First-principles data

Crystal; Space group; Theory; Remark; Result
orthorhombic TiTaMn₆ intermetallic; No. 25; r²SCAN; -; "conventional cell volume 120.4 Å³; number of formula units Z 1; volume per atom 15.05 Å³"
cubic titanium iron antimonide (TiFeSb); No. 216; PBE; doubtful; "unit-cell volume (Z = 4) 217.2 Å³; volume per atom 18.10 Å³"
monoclinic potassium manganese iron oxide (KMn₂FeO₆); No. 12; r²SCAN+U; -; volume of the unit cell (20 atoms) 280.8 Å³
tetragonal CrFeCuGa intermetallic; No. 99; PBE; -; "unit-cell volume 52.52 Å³; number of formula units Z 1"
monoclinic C₆H₄N₂Se; No. 14; r²SCAN+D3(BJ); -; cell volume (52 atoms) 614.0 Å³
orthorhombic cesium sodium indium antimonide (Cs₂NaInSb₂); No. 72; r²SCAN+rVV10; -; "cell volume V 925.9 Å³; number of formula units Z 4; volume per atom 38.58 Å³"
Ag2H; P-3m1; PET-MAD-S 1.6 (machine-learned potential); -; cell volume (3 atoms) 37.67 Å³
rhombohedral PdCuSn₂ intermetallic; No. 146; PBEsol; -; "unit-cell volume (hexagonal axes) 687.7 Å³; number of atoms in the cell 36; volume per atom 19.10 Å³"
CaZnPN; P4/nmm; r²SCAN; -; "unit cell volume 125.0 Å³; number of atoms in the cell 8; volume per atom 15.63 Å³"
monoclinic Al₄AsIn₂PSb₄; No. 8; PBEsol; -; unit cell volume (Z = 2) 677.7 Å³
tetragonal Nb₅W₄Rh intermetallic; No. 123; r²SCAN; -; cell volume V (Z = 1) 167.0 Å³
FeZrSbO6; P312; r²SCAN; -; conventional cell volume (9 atoms) 104.1 Å³
tetragonal SnBi intermetallic; No. 129; r²SCAN+rVV10; -; "cell volume 124.2 Å³; number of atoms in the cell 4"
tetragonal Cs₂PdSn₂Te₉Tl₂; No. 132; r²SCAN+rVV10; -; "unit-cell volume 1126 Å³; number of formula units Z 2"
orthorhombic FeW₇Ni₂ intermetallic; No. 38; EAM (force field); -; "unit cell volume (20 atoms) 297.0 Å³; volume per atom 14.85 Å³"
monoclinic Mo₂Se₃Te; No. 8; PET-OMat-S+D3(BJ) (machine-learned potential); -; "volume of the conventional unit cell 503.4 Å³; number of formula units Z 4; volume per atom 20.97 Å³"
alpha-GeS; -; LDA; -; unit cell volume (8 atoms) 153.0 Å³
rhombohedral ordered Cd₀.₇₅Mg₀.₂₅S₀.₅Te₀.₅; No. 160; HSE06; -; "unit-cell volume (hexagonal axes) 711.5 Å³; number of atoms in the cell 24"
hexagonal BaGeO₆Te; No. 188; PBEsol; -; "unit cell volume 262.5 Å³; number of formula units Z 2; volume per atom 14.59 Å³"
Nb3WO8; Pm-3m; PBEsol; -; "conventional cell volume 119.9 Å³; number of atoms in the cell 12"
orthorhombic BBe₃CuS₅; No. 20; r²SCAN; -; "volume of the conventional unit cell (40 atoms) 571.6 Å³; volume per atom 14.29 Å³"
orthorhombic PdSi; -; PBEsol; -; "cell volume V 116.3 Å³; number of formula units Z 4"
orthorhombic lithium magnesium fluoride (Li₂MgF₄); No. 74; r²SCAN+U; -; "volume of the conventional unit cell 279.7 Å³; number of atoms in the cell 28"
orthorhombic barium strontium antimonide (Ba₂SrSb₂); No. 62; r²SCAN; -; "volume of the conventional unit cell 853.2 Å³; number of atoms in the cell 20; volume per atom 42.66 Å³"
cubic GeO₃Pb; No. 221; r²SCAN; -; "unit cell volume 56.65 Å³; number of formula units Z 1"
tetragonal Ga₂S₂Te; No. 109; r²SCAN; -; "unit cell volume 519.6 Å³; number of atoms in the cell 20; volume per atom 25.98 Å³"
tetragonal AlCN₂Nb₂; No. 107; PBEsol; -; "unit-cell volume 121.5 Å³; number of atoms in the cell 12"
monoclinic Se₂Te; No. 12; rVV10; -; unit-cell volume (6 atoms) 171.5 Å³
orthorhombic zirconium tin sulfide (ZrSnS₃); No. 62; r²SCAN+D3; -; "volume of the unit cell 478.6 Å³; number of formula units Z 4"
AlN; F-43m; revTPSS; -; "volume of the conventional unit cell 84.24 Å³; number of atoms in the cell 8"
orthorhombic nickel germanide (Ni₅Ge); No. 67; PBEsol; -; unit cell volume (Z = 4) 257.8 Å³
rhombohedral LiBe₆ intermetallic; No. 148; r²SCAN; -; unit cell volume (hexagonal axes, Z = 3) 178.7 Å³